tetragonal CaPtSn3 in I4mm
functional: r2SCAN
partial DOS of Ca 3d states at E_F per eV and Ca atom: 0.15
partial DOS of Pt 5d states at E_F per eV and Pt atom: 0.17
partial DOS of Sn 5s states at E_F per eV and Sn atom: 0.047
partial DOS of Sn 5p states at E_F per eV and Sn atom: 0.28

Pd2SeS3 in Pc, sheet, 1 layer
functional: r²SCAN+rVV10
energy of cleavage: 0.47 J/m²